1. amorphous Ni0.52B0.4P0.08: r²SCAN (remark: a learned potential made the glass; this method failed its lab check) total thermal conductivity at 300 K 4.48 W/(m K), electronic thermal conductivity at 300 K 3.75 W/(m K), vibrational thermal conductivity at 300 K 0.73 W/(m K)
2. amorphous Zr70Cu30: r²SCAN (remark: a learned potential made the glass; this method failed its lab check) total thermal conductivity at 300 K 5.23 W/(m K), electronic thermal conductivity at 300 K 4.62 W/(m K), vibrational thermal conductivity at 300 K 0.61 W/(m K)